{"formula": "ScPt2In", "sg": "Fm-3m", "xc": "PBE", "magnetic moment [μB/formula unit]": 0.00}